Simulation summary

When CsK(OH)2·4H2O (space group P4mm, tetragonal) is calculated with r2SCAN+rVV10, the formation energy is -1.3 eV per atom.
When LiAlHf2N4 (space group I-4m2) (no spin) is calculated with r2SCAN, the formation energy is -1.5 eV per atom.
When HfGeS (space group P4/nmm, tetragonal) is calculated with r2SCAN, the shear modulus is 90 GPa and the Young's modulus is 220 GPa.
When W4SSe7 (space group P3m1) is calculated with vdW-DF-C09, the mean electron effective mass is 0.49 electron masses.
We ran PBEsol, for the best-conducting or the mean polarisation on Pd4HgIn3 (space group P4/mmm) (wavelength: 800, thickness: 10) and found that its energy of the lowest plasmon for the best-conducting or the mean polarisation is 10.94 eV.
When OsWB4 (space group P-6m2, hexagonal) is calculated with r2SCAN, the formation energy is -0.3 eV per atom.
We ran r2SCAN+rVV10 on PdCa3Br4 (space group P-3m1, trigonal) and found that its volume is 30 Å³ per atom.
When Mo2CrB6 (space group P6/mmm) is calculated with r2SCAN, the shear modulus is 174.9 GPa and the Young's modulus is 434 GPa.